Simulation summary

With r2SCAN+D3(BJ), we obtain for SbSeCl in C2/m a unit-cell volume of 338.1 Å³ and a number of formula units Z of 4. Calculations on AgPAsN in C2 with SevenNet-l3i5 (machine-learned potential) yield a conventional cell volume (16 atoms) of 262.5 Å³ and a volume per atom of 16.40 Å³. With HSE12s, we obtain for V₂Mn₃CoSi₂ in R3m, no. 160 a conventional cell volume (hexagonal axes) of 257.0 Å³ and a number of formula units Z of 3. With r2SCAN+D3(BJ), we obtain for VS₂ in P6₃mc, no. 186 (remark: not the ground state; doubtful) a unit cell volume (6 atoms) of 102.3 Å³. With r2SCAN+rVV10, we obtain for Hf₄FeSi in P4/mcc, no. 124 a unit-cell volume of 219.9 Å³ and a number of formula units Z of 2. Calculations on BaLaRu₂O₆ in P4/mmm, no. 123 with PET-OMat-S (machine-learned potential) yield a volume of the conventional unit cell (10 atoms) of 129.5 Å³. With hybrid DFT (HSE06), we obtain for stannite Cu2ZnGeS4 in I-42m a volume of the conventional unit cell (16 atoms) of 302.2 Å³. With SevenNet-l3i5+D3(BJ) (machine-learned potential), we obtain for chalcopyrite AgAlS₂ in I4̄2d, no. 122 a volume of the unit cell (16 atoms) of 334.4 Å³. Calculations on CdTe with DFT (PBEsol) yield a conventional cell volume of 270.8 Å³ and a number of atoms in the cell of 8. Calculations on Rb₂Sb₄O₁₁ in C2/m, no. 12 with DFT (r2SCAN) yield a volume of the conventional unit cell of 1076 Å³, a number of atoms in the cell of 68 and a volume per atom of 15.82 Å³. Calculations on CdZr₃ in Fmmm, no. 69 with OFR2 yield a volume of the conventional unit cell of 345.5 Å³ and a number of atoms in the cell of 16. With revPBE+D3, we obtain for paraelectric SbSI a cell volume of 333.1 Å³ and a number of atoms in the cell of 12. With DFT (PBEsol), we obtain for CuCo2O2S2 in Imma a unit cell volume of 322.4 Å³, a number of formula units Z of 4 and a volume per atom of 11.52 Å³. Calculations on Ir2CoNiRh2Al8 in Imm2 with HSE12s yield a unit cell volume (28 atoms) of 391.5 Å³. With r2SCAN+rVV10, we obtain for RbBr₅ in P6₃/mmc, no. 194 a volume of the conventional unit cell (12 atoms) of 443.0 Å³ and a volume per atom of 36.92 Å³. Calculations on Ti₆NbAlC₄ in P6̄m2, no. 187 with DFT (r2SCAN) yield a unit cell volume (Z = 1) of 154.1 Å³.